Computed values

Compound & Symmetry & Method & Result \\
\hline
Cl2CsCu & #140 & DFT (r2SCAN) & unit-cell volume 529.4 Å³; number of atoms in the cell 16; volume per atom 33.09 Å³ \\
Sc4Pd3Ga16 & P4/mmm & DFT (r2SCAN) & unit-cell volume (Z = 1) 392.4 Å³; volume per atom 17.06 Å³ \\
AsO14Sb3Si2 & #143 & DFT (r2SCAN) & unit-cell volume (20 atoms) 283.2 Å³; volume per atom 14.16 Å³ \\
Br6CsMnSc & #149 & PET-OMat-S (machine-learned potential) & unit-cell volume 349.3 Å³; number of formula units Z 1 \\